Simulation summary

r2SCAN predicts that Tl2Hg3Se4 (C2/c) has a cell volume of 1053 Å³, a number of formula units Z of 4 and a volume per atom of 29.24 Å³.
vdW-DF gives Li3Zn2Bi2 (No. 12) a cell volume (Z = 2) of 309.2 Å³ and a volume per atom of 22.09 Å³.
r2SCAN predicts that Ti5ON4 (No. 194) has a volume of the unit cell (20 atoms) of 191.4 Å³.
MACE-MPA-0 (machine-learned potential) predicts that Ba2TiNbO6 (Fm-3m) has a cell volume V of 551.8 Å³, a number of atoms in the cell of 40 and a volume per atom of 13.80 Å³.
PBEsol gives BaInSn4 (No. 71) a cell volume of 353.4 Å³, a number of atoms in the cell of 12 and a volume per atom of 29.45 Å³.
rev-vdW-DF2 gives CaCo2SiP (Fmm2) a cell volume V (20 atoms) of 284.2 Å³ and a volume per atom of 14.21 Å³.
r2SCAN gives CrNiSb2 (P-3m1) a unit-cell volume of 76.88 Å³, a number of atoms in the cell of 4 and a volume per atom of 19.22 Å³.
r2SCAN predicts that NbNi5 (No. 65) has a cell volume V of 138.1 Å³, a number of formula units Z of 2 and a volume per atom of 11.51 Å³.
r2SCAN gives aluminum diboride (AlB2) (No. 63) a cell volume V (12 atoms) of 114.2 Å³.
PBEsol gives ordered Cu2Zn0.5Cd0.5AlTe4 (No. 38) a cell volume (32 atoms) of 871.3 Å³.
SevenNet-l3i5 (machine-learned potential) gives YCuSnSeS2 (No. 9) a conventional cell volume of 546.4 Å³ and a number of formula units Z of 4.
r2SCAN gives Cs2MgMnH6 (No. 164) a unit-cell volume (Z = 1) of 170.7 Å³.
MACE-MPA-0 (machine-learned potential) predicts that NbMnIrNi (No. 47) has a unit cell volume (4 atoms) of 55.80 Å³.
MACE-MPA-0 (machine-learned potential) gives TaNb3Mo (No. 2) a conventional cell volume (Z = 2) of 176.6 Å³ and a volume per atom of 17.66 Å³.
PBE predicts that antifluorite magnesium silicide has a volume of the conventional unit cell of 257.0 Å³ and a number of formula units Z of 4.
r2SCAN+D3(BJ) gives Cs3Cd2Cl7 (I4/mmm) a cell volume of 749.4 Å³ and a number of formula units Z of 2.
r2SCAN gives Tc4Os3Al (No. 6) a cell volume (72 atoms) of 1018 Å³ and a volume per atom of 14.14 Å³.
PET-MAD-S 1.6 (machine-learned potential) predicts that InVO4 (I41/a) has a cell volume (24 atoms) of 263.4 Å³.
MACE-MPA-0 (machine-learned potential) predicts that AlTaCSi (No. 160) has a cell volume (hexagonal axes) of 159.2 Å³ and a number of atoms in the cell of 12.
r2SCAN gives YHSe (No. 187) a volume of the unit cell (Z = 1) of 50.04 Å³ and a volume per atom of 16.68 Å³.
r2SCAN gives PtZnGe (No. 131) a unit cell volume (6 atoms) of 103.6 Å³.
AM05 gives Sn2PbSeTe2 (No. 156) a cell volume V of 182.0 Å³ and a number of atoms in the cell of 6.
r2SCAN predicts that Sc3RhB2 (No. 47) has a conventional cell volume (Z = 12) of 1060 Å³.
PET-OMat-S (machine-learned potential) predicts that ε-Ti2N (P42/mnm) has a volume of the conventional unit cell of 74.65 Å³ and a number of atoms in the cell of 6.
LDA predicts that Au2SiS3 (No. 36) (remark: doubtful: it relaxed to a cell whose proportions differ from the given one's by over 8%) has a volume of the unit cell of 508.2 Å³ and a number of formula units Z of 4.
r2SCAN predicts that ordered In0.5Al0.5N (No. 33) has a cell volume of 203.7 Å³ and a number of atoms in the cell of 16.
r2SCAN gives Co2NiB2 (No. 58) a volume of the unit cell of 166.8 Å³ and a number of atoms in the cell of 20.
PBEsol gives MoCu3 (No. 59) a cell volume of 99.24 Å³ and a number of formula units Z of 2.
LDA gives ScIrGa (No. 187) a unit cell volume of 47.80 Å³, a number of formula units Z of 1 and a volume per atom of 15.93 Å³.
r2SCAN+U predicts that LiNi3O4 (Pm-3m) has a unit cell volume of 68.96 Å³ and a number of formula units Z of 1.
r2SCAN predicts that CaPd3Au2 (P6/mmm) has a unit-cell volume of 113.6 Å³ and a number of formula units Z of 1.
r2SCAN gives Ta3Rh4Cu (No. 51) a cell volume of 238.7 Å³ and a number of formula units Z of 2.